Simulation summary

HSE run on amorphous HfSiO4, Gd on Hf's site, mean over sites (remark: this method missed its lab check; a learned potential made the glass; only 3 of 6 sites gave a value) finished: vertical level position in the gap measured from EV, charge change -1 to 0 = 0.08 eV, EC − Et, vertical transition -1 → 0 = 5.87 eV
HSE run on a-In0.1429Ga0.1429Zn0.1429O0.5714, nitrogen interstitial, averaged over sites (remark: this method missed its lab check; a learned potential made the glass) finished: vertical level position in the gap measured from EV, charge change 0 to +1 = 0.44 eV, EC − Et, vertical transition 0 → +1 = 2.26 eV, vertical level position in the gap measured from EV, charge change -1 to 0 = 0.74 eV, EC − Et, vertical transition -1 → 0 = 1.93 eV, vertical level position in the gap measured from EV, charge change -2 to -1 = 0.76 eV, EC − Et, vertical transition -2 → -1 = 1.91 eV
HSE run on a-O₆₀Sc₄₀, Nb incorporated on the Sc site, mean over sites (remark: this method missed its lab check; a learned potential made the glass) finished: vertical level position in the gap measured from EV, charge change +2 to +1 = 4.66 eV, EC − Et, vertical transition +2 → +1 = 0.82 eV, vertical level position in the gap measured from EV, charge change +1 to +2 = 2.47 eV, EC − Et, vertical transition +1 → +2 = 3.02 eV, vertical level position in the gap measured from EV, charge change +1 to 0 = 5.21 eV, EC − Et, vertical transition +1 → 0 = 0.26 eV
HSE run on a-O₆₂.₅Al₂₅Hf₁₂.₅, Bi incorporated on the Al site, mean over sites (remark: this method missed its lab check; a learned potential made the glass) finished: vertical level position in the gap measured from EV, charge change +2 to +1 = 3.28 eV, EC − Et, vertical transition +2 → +1 = 2.45 eV, vertical level position in the gap measured from EV, charge change +1 to +2 = 0.28 eV, EC − Et, vertical transition +1 → +2 = 5.45 eV, vertical level position in the gap measured from EV, charge change +1 to 0 = 2.90 eV, EC − Et, vertical transition +1 → 0 = 2.83 eV